compound, space group, method, result
Al2Ga2InP5, "R3m, #160", r2SCAN, cell volume (hexagonal axes) 642.7 Å³; number of atoms in the cell 30
BaCs2Cl4, "I-42d, #122", PBE, unit cell volume (28 atoms) 1007 Å³
InYSe2, "R3m, #160", r2SCAN, "volume of the conventional unit cell (hexagonal axes, 12 atoms) 346.1 Å³"
GeSi2C3, "P63mc, #186", PET-MAD-S 1.6 (machine-learned potential), unit-cell volume 130.5 Å³; number of atoms in the cell 12
AgTbLa2, "P4/mmm, #123", PBEsol, conventional cell volume 116.2 Å³; number of formula units Z 1
HfNiY3N5, "P-1, #2", r2SCAN, unit cell volume 253.2 Å³; number of atoms in the cell 20
AlScAg2S2Te2, "C2, #5", PBEsol, unit cell volume (Z = 2) 415.8 Å³
AlTeBr, "P21/c, #14", r²SCAN+rVV10, volume of the conventional unit cell 387.1 Å³; number of formula units Z 4; volume per atom 32.26 Å³
Ba2ZrWO6, Fm-3m, r2SCAN, volume of the conventional unit cell 562.8 Å³; number of formula units Z 4
NbMgBa2O6, "Fm-3m, #225", r2SCAN, volume of the unit cell 550.8 Å³; number of formula units Z 4; volume per atom 13.77 Å³
ZnMg3Cd2S6, "P1, #1", r2SCAN, volume of the conventional unit cell (12 atoms) 275.6 Å³; volume per atom 22.96 Å³
ZrMgN2, "I41/amd, #141", HSE06, cell volume V (16 atoms) 181.4 Å³
Sr2SH2, "P-3m1, #164", PBEsol, unit-cell volume 102.1 Å³; number of atoms in the cell 5
Au2CoLa5, "Pbam, #55", PBEsol, volume of the conventional unit cell 442.3 Å³; number of formula units Z 2
rhombohedral AlBiO3, "R3c, #161", PBE, unit-cell volume (hexagonal axes) 343.5 Å³; number of formula units Z 6; volume per atom 11.45 Å³
T′-phase lanthanum copper oxide, -, r2SCAN, volume of the unit cell (Z = 2) 202.6 Å³